First-principles data

formula  symmetry  method  remark  result
CsRhP2S7  C2  r²SCAN+rVV10  -  unit cell volume 546.5 Å³; number of formula units Z 2
hexagonal Nb2CSi  P6_3/mmc  PET-OMAD-S (machine-learned potential)  -  unit cell volume (Z = 2) 109.7 Å³
orthorhombic Al2PAs  Pmn2_1  r²SCAN+rVV10  -  unit cell volume (8 atoms) 172.1 Å³; volume per atom 21.52 Å³
cubic BaF2  Fm-3m  r2SCAN meta-GGA  -  unit cell volume (Z = 4) 237.7 Å³
monoclinic Rb2HOCl  P2_1/m  HSE06 hybrid DFT  -  unit cell volume 249.6 Å³; number of formula units Z 2
hexagonal Co6Ge2Si  P-62m  HSE06 hybrid DFT  doubtful: the cell isn't fully relaxed  unit cell volume 113.4 Å³; number of formula units Z 1
tetragonal lead titanium zirconium oxide (Pb2TiZrO6)  P4/mmm  MACE-MPA-0 (machine-learned potential)  -  unit cell volume (10 atoms) 137.8 Å³
Na2AgBi  Cmcm  r²SCAN+rVV10  -  unit cell volume 428.5 Å³; number of formula units Z 4; volume per atom 26.78 Å³
tetragonal intermetallic AgAuCu2In8  I4/mmm  r2SCAN meta-GGA  -  unit cell volume (24 atoms) 534.6 Å³
monoclinic Ba2CuAsO  P2_1/m  SOGGA11  -  unit cell volume (Z = 2) 258.4 Å³; volume per atom 25.84 Å³
Zn2SeTe  P-4m2  PET-MAD-S 1.6+D3(BJ) (machine-learned potential)  -  unit cell volume 100.3 Å³; number of formula units Z 1; volume per atom 25.09 Å³
monoclinic molybdenum nickel zinc phosphide (MoNi2ZnP3)  P2_1/m  r²SCAN+rVV10  -  unit cell volume 191.7 Å³; number of formula units Z 2
hexagonal indium arsenide (InAs)  P6_3/mmc  PET-OMAD-S (machine-learned potential)  -  unit cell volume 92.17 Å³; number of atoms in the cell 4; volume per atom 23.04 Å³
cubic gadolinium nitride (GdN)  Fm-3m  RPBE  -  unit cell volume 126.8 Å³; number of atoms in the cell 8
tetragonal intermetallic LuW2Mo  P4/nmm  r2SCAN meta-GGA  -  unit cell volume 147.4 Å³; number of formula units Z 2
hexagonal potassium tin arsenide (KSnAs)  P6_3mc  DFT (PBE)  -  unit cell volume (Z = 2) 196.1 Å³; volume per atom 32.69 Å³